r2SCAN+rVV10 shifted to the HSE06 gap run on Ag2ZnBr2Cl2 (Pmn2_1) finished: direct-transition absorption onset at α = 1 × 10⁴ cm⁻¹ = 3.71 eV, calculated optical absorption onset relative to Eg = 0.15 eV, direct-transition absorption onset at α = 10 × 10⁴ cm⁻¹ = 4.96 eV, direct-transition absorption coefficient α(589 nm) = 0.00 per μm, ideal solar cell efficiency for a 0.5 μm thick absorber with direct absorption only = 0.6 %